First-principles data

Si3Y5 in I4/mcm, #140 / r²SCAN / Js: 0.044 T / spin polarization at the Fermi level: 63 %
La6Cu7ScO14 in R-3 / r²SCAN / αV/3 at 300 K (r2SCAN, full QHA): 2.8 ppm/K / degree of cancellation of the positive thermal expansivity contribution by negative-γ phonon modes at T = 300 K (r2SCAN meta-GGA): 55 %
Al2PrZn2 in I4/mmm, #139 / r²SCAN / ⟨ε2^inter⟩ (800–2500 nm): 31
Dy2NiSn6 in Cmmm, #65 / r²SCAN / intraband plasma frequency: 4.47 eV / r.m.s. Fermi speed: 7.76 ×10⁵ m/s / ρ0 × λ: 20.3 ×10⁻¹⁶ Ω m² / lowest plasma frequency ωp: 2.49 eV / ħω_p (max): 5.45 eV / figure of merit ρλ along the optimal transport axis: 13.7 ×10⁻¹⁶ Ω m²
Cu4Pt10Ta in I4/m, #87 / r²SCAN / bulk elastic modulus: 241 GPa
AlF6Rb3 in C2/m, #12 / r²SCAN / effective hole mass along a direction 5° from the a axis: 20 m_e / hole mass 5° off the ab-plane normal: 23 m_e / b-axis hole mass mh,b: 38 m_e
Al4AuPt2 in C2/m, #12 / r²SCAN / reflectance at a wavelength of 450 nm: 55 % / reflectance at a wavelength of 550 nm: 53 % / reflectance at a wavelength of 633 nm: 58 % / reflectance at a wavelength of 650 nm: 60 %
Pd8AlSb2 in Immm / r²SCAN / g(EF): 0.31 per eV per atom
H2KO6P2V in Cmc2_1, #36 / r2SCAN+U / formation energy: -2.1 eV atom⁻¹
Ag2SeSiTe2 in Cmc2_1, #36 / HSE06+SOC / electrical conductivity per relaxation time σ/τ of the undoped material at 600 K: 0.00016 ×10¹⁸ per Ω m s / electrical conductivity per relaxation time σ/τ of the undoped material at 900 K: 0.0078 ×10¹⁸ per Ω m s
I6PuRbSn in P312, #149 / r2SCAN+U / E_hull: 10 meV atom⁻¹ / crystallographic density Dx: 4.45 g cm⁻³
AgAu2Ga2Sr in P-3m1, #164 / r²SCAN / shortest Au–Ga bond length: 2.58 angstrom / shortest Ag–Ga bond length: 2.93 angstrom / shortest Sr–Au bond length: 3.41 angstrom
InSiTe in R-3m, #166, at 600 K / r2SCAN+rVV10 / median mean free path of heat-carrying phonons: 33 nm / median heat-carrier speed: 1.9 km/s / κ-weighted median phonon relaxation time: 25 ps
B4DyMo in Pbam, #55, at 300 K / r²SCAN / frequency at which the normalised accumulated lattice thermal conductivity for 100 nm crystallites reaches 50%: 109 cm^-1 / frequency at which the normalised accumulated lattice thermal conductivity for 100 nm crystallites reaches 90%: 397 cm^-1
MgNi2O3 in Immm, #71 / r2SCAN+rVV10 / formation energy: -1.8 eV atom⁻¹
Ca2O2S2Sn in C2/m, #12, (001)-oriented surface, terminated by S over Ca, from the bulk band edges / r²SCAN / surface ionisation energy: 5.1 eV